Simulation summary

When calcium thioaluminate (CaAl2S4) [Cccm, orthorhombic] is calculated with r2SCAN, the C_V at 50 K is 31.5 J/(mol K), the C_V at 100 K is 78.4 J/(mol K), the C_V at 200 K is 129.5 J/(mol K), the C_V at 298 K is 150.5 J/(mol K), the C_V at 600 K is 168.0 J/(mol K) and the C_V at 1000 K is 172.2 J/(mol K).
We ran r2SCAN on Mo3FeNiN [P213] and found that its energy above the ground-state hull is 20 meV per atom, its E_coh per atom is 5.38 eV atom⁻¹, its D(E_F) is 0.49 per eV per atom, its γ_band is 6.90 mJ/(mol K²) and its density is 9.33 g/cm^3.
We ran r2SCAN on La5InGa4 [P4/mmm, tetragonal] and found that its energy above the ground-state hull is 60 meV per atom, its E_coh per atom is 3.97 eV atom⁻¹, its D(E_F) is 0.46 per eV per atom, its γ_band is 10.8 mJ/(mol K²) and its density is 6.54 g/cm^3.
When Ca3GeN3 [R-3, rhombohedral] is calculated with r2SCAN, the C_V at 50 K is 16.8 J/(mol K), the C_V at 100 K is 60.2 J/(mol K), the C_V at 200 K is 116.9 J/(mol K), the C_V at 298 K is 142.1 J/(mol K), the C_V at 600 K is 165.2 J/(mol K) and the C_V at 1000 K is 170.8 J/(mol K).
We ran r2SCAN on Hf3Ni4Bi2Sb2 [I-42m, tetragonal] and found that its C_V at 50 K is 85 J/(mol K), its C_V at 100 K is 184 J/(mol K), its C_V at 200 K is 245 J/(mol K), its C_V at 298 K is 261 J/(mol K), its C_V at 600 K is 271 J/(mol K) and its C_V at 1000 K is 273 J/(mol K).
We ran r2SCAN on LaY2Fe [Pnma, orthorhombic] and found that its energy above the ground-state hull is 137 meV per atom, its E_coh per atom is 4.08 eV atom⁻¹, its D(E_F) is 0.97 per eV per atom, its γ_band is 9.20 mJ/(mol K²) and its density is 5.52 g/cm^3.
We ran r²SCAN+rVV10 on Cd5TeSe4 [P3m1, trigonal] and found that its vibrational entropy at 50 K is 95 J/(mol K), its vibrational entropy at 100 K is 202 J/(mol K), its vibrational entropy at 200 K is 351 J/(mol K), its vibrational entropy at 298 K is 446 J/(mol K), its vibrational entropy at 600 K is 617 J/(mol K) and its vibrational entropy at 1000 K is 744 J/(mol K).
We ran r²SCAN+rVV10 on Li2Cu2TiTe4 [C2/m, monoclinic] and found that its energy above the ground-state hull is 85 meV per atom, its E_coh per atom is 3.57 eV atom⁻¹, its D(E_F) is 0.16 per eV per atom, its γ_band is 3.33 mJ/(mol K²), its density is 5.78 g/cm^3 and its E_form (SOC) is -0.626 eV atom⁻¹.
We ran PBEsol+DMFT on a (10-10)-oriented surface of TiCu3Al2 [P63/mmc, hexagonal] (t_film = 3.5 Å) and found that its Sommerfeld coefficient γ is 17.382 mJ/(mol K²).
When Ca3AgAl8 [R3m, rhombohedral] is calculated with r2SCAN, the energy above the ground-state hull is 108 meV per atom, the E_coh per atom is 3.36 eV atom⁻¹, the D(E_F) is 0.47 per eV per atom, the γ_band is 13.3 mJ/(mol K²) and the density is 3.00 g/cm^3.
We ran PBEsol+DMFT on LaFe2PN [Cmcm, orthorhombic] and found that its Sommerfeld coefficient γ is 13.255 mJ/(mol K²).
When TiAlSi [Cmcm, orthorhombic] is calculated with PBEsol+DMFT, the Sommerfeld coefficient γ is 4.083 mJ/(mol K²).
When SrNb2F11 [Ibam, orthorhombic] is calculated with r2SCAN, the energy above the ground-state hull is 29 meV per atom, the E_coh per atom is 5.27 eV atom⁻¹, the D(E_F) is 0.09 per eV per atom, the γ_band is 2.9 mJ/(mol K²) and the density is 3.73 g/cm^3.
We ran PBEsol+DMFT on Ir5Pd [P4/mmm, tetragonal] and found that its Sommerfeld coefficient γ is 14.610 mJ/(mol K²).
When Y2Pt2Al [Immm, orthorhombic] is calculated with r2SCAN, the energy above the ground-state hull is 62 meV per atom, the E_coh per atom is 5.86 eV atom⁻¹, the D(E_F) is 0.59 per eV per atom, the γ_band is 6.90 mJ/(mol K²), the density is 9.51 g/cm^3 and the E_form (SOC) is -1.211 eV atom⁻¹.
When Ca2NiGe [R3m, rhombohedral] is calculated with r²SCAN+rVV10, the energy above the ground-state hull is 92 meV per atom, the E_coh per atom is 3.81 eV atom⁻¹, the D(E_F) is 0.61 per eV per atom, the γ_band is 5.76 mJ/(mol K²) and the density is 3.27 g/cm^3.